First-principles data

r2SCAN+rVV10 run on BaBiPd₂Sb [#11] finished: barium electric field gradient (V_zz) = 2.67 ×10²¹ V/m², Ba-site field-gradient asymmetry parameter = 0.02, modulus of the barium nuclear quadrupole coupling e²Qq/h = 15.2 MHz, max. NQR freq. (Ba) = 7.61 MHz, bismuth electric field gradient (V_zz) = -47.0 ×10²¹ V/m², Bi-site field-gradient asymmetry parameter = 0.08
r2SCAN run on Ga₃RuY₂ [#166] finished: gallium electric field gradient (V_zz) = -7.71 ×10²¹ V/m², Ga-site field-gradient asymmetry parameter = 0.51, modulus of the gallium nuclear quadrupole coupling e²Qq/h = 31.9 MHz, max. NQR freq. (Ga) = 16.6 MHz
r2SCAN run on CuGaOS [#14] finished: copper electric field gradient (V_zz) = 3.11 ×10²¹ V/m², Cu-site field-gradient asymmetry parameter = 0.69, modulus of the copper nuclear quadrupole coupling e²Qq/h = 16.6 MHz, max. NQR freq. (Cu) = 8.91 MHz, gallium electric field gradient (V_zz) = 7.44 ×10²¹ V/m², Ga-site field-gradient asymmetry parameter = 0.61
r2SCAN+rVV10 run on SeTeTi [#11] finished: selenium electric field gradient (V_zz) = 3.64 ×10²¹ V/m², Se-site field-gradient asymmetry parameter = 0.79